DFT results

With PBE+U, we obtain for Zn2VAs2O9 (I4cm, no. 108) a total spin moment of 0.00 μB/formula unit.

Calculations on BaAl2O4 (P1) with DFT (r2SCAN) yield a net moment of 0.00 μB per formula unit.

With DFT (r2SCAN), we obtain for MgTi2Au (I4/mmm, no. 139) a net moment of 0.00 μB/formula unit.

With DFT (PBEsol), we obtain for LuRh6SbAs3 (P-6m2) a magnetic moment per formula unit of 0.00 μB.